Simulation summary

SrMn2P2O8 in R-3, rhombohedral was studied in r2SCAN+U (remark: without LO-TO splitting), where its top zone-centre optical mode equals 1180 cm^-1.

Within r2SCAN+U, barium manganese platinum oxide (Ba4Mn2PtO10) in Cmce, orthorhombic is found to have a C44 of 56.4 GPa, a C55 of 48.9 GPa and a C66 of 45.1 GPa.

La2Pd2O5(110)/WS2(0001) was studied in r2SCAN+rVV10, where its work of interfacial separation equals 0.62 J/m^2, its d_min (film–substrate) equals 2.77 Å and its interfacial dipole equals -0.87 eV.

P-4m2 AlInAs2(001) [zincblende (100)] on I41/a BaMoO4(001) was studied in r2SCAN+rVV10, where its work of interfacial separation equals 0.756 J/m^2, its d_min (film–substrate) equals 2.39 Å and its interfacial dipole equals 1.02 eV.

Within r2SCAN, the Y-Cu-Ag compound YCuAg2 in Cmcm, orthorhombic is found to have a plasma energy ħω_p of 4.79 eV, a Fermi-surface rms average of v_F of 5.93 ×10⁵ m/s, a figure of merit ρ_0λ of 13.6 ×10⁻¹⁶ Ω m², a lowest free-carrier plasma energy of 3.29 eV, a largest principal value of ω_p of 5.73 eV and a ρ × λ (best axis) of 10.5 ×10⁻¹⁶ Ω m².

Na2VO8P2 in P2_1/c, monoclinic was studied in r2SCAN+U, where its effective mass of electrons equals 23.00 m₀.

PuOCl4 in I4/m, tetragonal was studied in r2SCAN+rVV10, where its in-plane (ab) hole effective mass equals 9.2 m₀ and its effective hole mass along the crystallographic c axis equals 21 m₀.

GePN3 in P2_1, monoclinic was studied in r2SCAN, where its centre wavenumber of the strongest Raman band equals 272 cm^-1, its percentage contribution of the strongest mode to the total integrated Raman intensity equals 33, its differential Raman cross section per unit volume of the strongest line equals 240 ×10⁻⁹ per cm per sr, its Raman scattering efficiency dS/dΩ summed over all modes equals 720 ×10⁻⁹ per cm per sr and its average high-frequency dielectric constant ε_∞ equals 4.36.

Within HSE06, Ge3Se4O2 in P1, triclinic (+2.4% biaxial strain in the (010) plane) is found to have a calculated bandgap of 2.14 eV.

Within r2SCAN, calcium copper tin oxide (CaCu3Sn4O12) in Im-3, cubic is found to have an E_VBM − E_VBM(opposite spin) of 0.50 eV and an opposite-spin conduction band edge above the CBM of 0.03 eV.

RuSi (ruthenium monosilicide) in Pnma, orthorhombic was studied in MACE-MPA-0 (machine-learned potential) (remark: without LO-TO splitting), where its top zone-centre optical mode equals 389 cm^-1.

The (11-1) face of lanthanum copper sulfide (La2CuS4) in P2_1/c, monoclinic (S termination above Cu (out of CuS), S (out of CuS), S, La, S, La and S, from the bulk band edges) was studied in HSE06, where its conduction band minimum below the vacuum level equals 2.92 eV.

alpha-magnesium sulfate was studied in r2SCAN, where its lowest optical-branch frequency at the BZ center (negative for an imaginary mode) equals 105.8 cm^-1.

Within r2SCAN+rVV10, Y8CN3 in R-3m, rhombohedral is found to have an area-normalized exfoliation energy of 131.9 meV/Å², an E_exf of 476 meV/atom, an E_exf (lower-energy stacking) of 135.6 meV/Å², a monolayer DOS at E_F of 0.78 per eV per atom and a monolayer work function of 3.91 eV.

Within N12-SX, MnLaNP in P4/nmm, tetragonal (+3% biaxial strain in the (001) plane) is found to have a maximum atom-resolved spin moment of 1.582 Bohr magnetons.

yttrium tantalum oxide (YTa3O9) in Pmc2_1, orthorhombic was studied in r2SCAN, where its volume equals 13.2 Å³ per atom.

BaSbO2Cl in Cmcm, orthorhombic was studied in r2SCAN shifted to the HSE06 gap, where its E_onset (direct absorption, α = 1/μm) equals 4.68 eV, its calculated offset of the absorption onset above the band gap equals 0.70 eV, its E_onset (direct absorption, α = 10/μm) equals 5.09 eV, its coefficient of direct absorption for 589 nm light equals 0.00 per μm and its theoretical maximum power conversion efficiency of a 0.5 μm thick solar cell from direct absorption equals 0.0 %.

Within r2SCAN+rVV10, lanthanum phosphide (La3P2) in R-3m, rhombohedral is found to have an orbital-resolved DOS at E_F for La 5d (eV⁻¹ per La atom) of 0.47, an orbital-resolved DOS at E_F for La 4f (eV⁻¹ per La atom) of 0.052 and an orbital-resolved DOS at E_F for P 3p (eV⁻¹ per P atom) of 0.057.

La2O2Te (lanthanum oxytelluride) in P6_3/mmc, hexagonal was studied in r2SCAN, where its average net Bader charge per La atom equals 1.99 e, its average net Bader charge per O atom equals -1.38 e and its average net Bader charge per Te atom equals -1.22 e.

GaPSe4 in P222 was studied in r2SCAN+rVV10 shifted to the HSE06 gap, where its calculated offset of the absorption onset above the band gap equals 0.21 eV, its E_onset (direct absorption, α = 10/μm) equals 3.11 eV, its coefficient of direct absorption for 589 nm light equals 0.00 per μm and its theoretical maximum power conversion efficiency of a 0.5 μm thick solar cell from direct absorption equals 7.9 %.

Within r2SCAN shifted to the HSE06 gap, calcium chromium nitride (Ca3CrN4) in Pbca, orthorhombic is found to have a static refractive index n(0) of 2.45, a high-frequency dielectric constant ε_∞ of 5.99, a real part of the complex refractive index at 589 nm of 2.67, a long-wavelength birefringence of 0.065, a birefringence at 589 nm of 0.080 and an E_onset (direct absorption, α = 1/μm) of 2.79 eV.

rubidium manganese rhodium chloride (RbMnRhCl6) in P312, trigonal was studied in HSE06, where its calculated bandgap equals 3.24 eV.

RbH2PO3Se in Cm, monoclinic was studied in r2SCAN, where its E_hull equals 0.0 meV/atom, its energy of cohesion equals 4.06 eV atom⁻¹ and its mass density equals 3.17 g/cc.

Hf4AlGeC2 in P-6m2 was studied in r2SCAN, where its bulk elastic modulus equals 154 GPa.

Within r2SCAN, the Ca-La-Ga compound CaLa5Ga3 in P6_3/mcm, hexagonal is found to have an optical dielectric constant (real part, 633 nm) of -5.0 and an ε″(633 nm) of 26.

Within r2SCAN, strontium molybdenum nitride (Sr2Mo2N5) in Pmm2, orthorhombic is found to have a calculated bandgap of 0.00 eV.

MgMn2B2O6 in R3, rhombohedral was studied in r2SCAN+U, where its E_hull equals 37 meV/atom and its mass density equals 3.80 g/cc.

Within r2SCAN, the (310) face of zinc zirconium nitride (ZnZr8N4) in I4/m, tetragonal is found to have a surface formation energy of 1.75 J/m^2.

Within PET-OMAD-S (machine-learned potential), the Cs-K-Bi compound CsK2Bi in Fm-3m, cubic (remark: without LO-TO splitting) is found to have a top zone-centre optical mode of 104 cm^-1.

Within r2SCAN with HSE06 band edges, a W interstitial in tetragonal calcium tungstate (remark: further charges may be stable) is found to have a FWHM at room temperature of the luminescence from electron capture by a centre of charge +3 of 0.59 eV.

Within r2SCAN, ordered Mg2In0.5Ga0.5 in C2/m, monoclinic is found to have a per-atom electron population of the occupied Ga(4p) states of 3.2 and an occupied Ga 4p band centre relative to E_F of -2.76 eV.

Within optB88-vdW, Pt3Ti3GeSi2 in Imm2, orthorhombic (remark: doubtful) is found to have an effective mass of electrons of 0.53 m₀.